When trigonal Cu2LaSrSi2(10-10) in P-3m1 (top layer Cu (out of CuSi), then Si (out of CuSi) and SrLa) is calculated with r²SCAN, the isotropic surface stress f (tensile positive) is 0.5 N/m.
When tetragonal Al5PtY in P4/mmm is calculated with r²SCAN, the bare intraband plasma frequency ħω_p is 5.20 eV, the smallest principal Drude plasma energy ħω_p is 3.71 eV, the lowest plasmon energy is 16.17 eV, the fraction of incident sunlight absorbed by an opaque specimen is 43 %, the VLT (10 nm film) is 21 % and the energy width ΔE of the hyperbolic window is 0.00 eV.
When tetragonal AlInMnSe4(001) in I-4 (top layer a half-occupied layer of Al, then 2 Se) is calculated with r2SCAN+rVV10, the atom-projected moment m of the Mn atoms closest to the surface is 4.15 Bohr magnetons.
When CaF2-type nickel disilicide (+3.6% biaxial strain in (111), no Poisson relaxation) is calculated with PBEsol (remark: without LO-TO splitting), the ω_max(Γ) is 305 cm^-1.
When tetragonal ZnPt3Ca2Si4 in P-4m2 is calculated with r²SCAN, the magnitude of the Zn quadrupole coupling constant is 4.46 MHz and the highest-frequency Zn NQR line is 1.34 MHz.
When orthorhombic Pt2Pd2P in Ccc2 is calculated with r²SCAN, the Pd 4d contribution to N(EF) in states per eV per Pd atom is 0.43, the Pt 5d contribution to N(EF) in states per eV per Pt atom is 0.53 and the P 3p contribution to N(EF) in states per eV per P atom is 0.38.
When monoclinic VMgTl2Cl6 in P21/c is calculated with r2SCAN+U, the E_f is -1.6 eV atom⁻¹.
When orthorhombic TiTaN2 in Pmc21 is calculated with PBEsol, the computed E_gap is 0.0 eV.
When monoclinic SnAg5 in C2/m is calculated with PBEsol, the E_f is 0.0 eV atom⁻¹.
When triclinic Os2Ag5Cl12 in P-1 is calculated with r2SCAN+rVV10, the E_f is -0.6 eV atom⁻¹.
When Ba2Au2Bi in Immm is calculated with r2SCAN+rVV10, the real part of the dielectric constant at a wavelength of 633 nm is 3.8 and the imaginary permittivity ε″ at 633 nm is 14.
We ran r2SCAN+D3(BJ) on rhombohedral Bi2CdS4 in R-3m (uniaxial strain ε = -1.5% along [1-100]) and found that its mean atomic volume is 24 Å^3/atom.